| Compound | Symmetry | Functional | Result |
|---|---|---|---|
| trigonal Sn5C7Si4 | P3m1, no. 156 | MACE-MPA-0 (machine-learned potential) | conventional cell volume (16 atoms) 235.5 Å³ |
| tetragonal UAs2 (uranium diarsenide) | P4/nmm, no. 129 | LAK | conventional cell volume (6 atoms) 139.7 Å³ |
| rhombohedral Rb2MnSnI6 | R-3, no. 148 | r2SCAN+U+rVV10 | conventional cell volume (hexagonal axes) 1236 Å³; number of formula units Z 3 |
| trigonal Cs3Pa3As2P4 | P-3m1, no. 164 | DFT-r2SCAN | conventional cell volume 382.1 Å³; number of formula units Z 1 |
| Sr5Cu | Cm | DFT-r2SCAN | conventional cell volume 568.8 Å³; number of formula units Z 2 |
| orthorhombic AlInGa2As3Sb | Amm2, no. 38 | DFT (LDA) | conventional cell volume 400.1 Å³; number of formula units Z 2 |
| cubic Cu3Si (tricopper silicide) | Pm-3m, no. 221 | DFT-PBEsol | conventional cell volume 46.16 Å³; number of formula units Z 1 |
| cubic Ti3AlB | Pm-3m, no. 221 | DFT (LDA) | conventional cell volume (5 atoms) 73.78 Å³; volume per atom 14.76 Å³ |
| monoclinic CsRbSiSeS2 | C2/m, no. 12 | r2SCAN+rVV10 | conventional cell volume (24 atoms) 763.9 Å³ |
| Co7Ge | Fm-3m | MACE-MPA-0 (machine-learned potential) | conventional cell volume (32 atoms) 356.3 Å³ |
| Ge4Si | Imma | PET-MAD-S 1.6 (machine-learned potential) | conventional cell volume 446.4 Å³; number of atoms in the cell 20; volume per atom 22.32 Å³ |
| triclinic Si3B3O9(BO3) | P1, no. 1 | DFT-PBE | conventional cell volume 523.3 Å³; number of atoms in the cell 19; volume per atom 27.54 Å³ |